Simulation summary

crystal; space group; theory; result
Sc4NiAu3; P4/mmm; DFT-r2SCAN; DOS at EF with SOC 0.63 per eV per atom
Ba4Pt2I; R-3m, no. 166; r2SCAN+rVV10; DOS at EF with SOC 0.47 per eV per atom
HfTiMoAu; P4mm; DFT-r2SCAN; DOS at EF with SOC 0.77 per eV per atom
Li6AuSn; R-3m; DFT-r2SCAN; DOS at EF with SOC 0.24 per eV per atom
PtV2S6; C2/m; r2SCAN+rVV10; "DOS at EF with SOC 0.18 per eV per atom; cohesive energy with SOC 4.51 eV atom⁻¹"
Zr2TaC3; I4/mmm, no. 139; DFT-r2SCAN; "DOS at EF with SOC 0.22 per eV per atom; cohesive energy with SOC 7.83 eV atom⁻¹"
Hf4CoGa; I422, no. 97; DFT-r2SCAN; DOS at EF with SOC 0.77 per eV per atom
MnTaTe4; P2/m, no. 10; r2SCAN+rVV10; DOS at EF with SOC 0.38 per eV per atom
CrPd14Te; P4/mmm, no. 123; DFT-r2SCAN; DOS at EF with SOC 1.16 per eV per atom
AcNiZn; P-6m2, no. 187; DFT-r2SCAN; DOS at EF with SOC 0.56 per eV per atom
TaVIr2; P4/mmm, no. 123; DFT-r2SCAN; "DOS at EF with SOC 0.60 per eV per atom; cohesive energy with SOC 6.88 eV atom⁻¹"
MgAuZn2; Cmcm; DFT-r2SCAN; DOS at EF with SOC 0.30 per eV per atom
Mg2Au3; I4/mmm, no. 139; DFT-r2SCAN; DOS at EF with SOC 0.26 per eV per atom
NbAu; Cmme, no. 67; DFT-r2SCAN; DOS at EF with SOC 0.63 per eV per atom
HfWAl6; P4/mmm, no. 123; DFT-r2SCAN; "DOS at EF with SOC 0.30 per eV per atom; cohesive energy with SOC 4.69 eV atom⁻¹"
YAu2Si; Cmcm; DFT-r2SCAN; DOS at EF with SOC 0.35 per eV per atom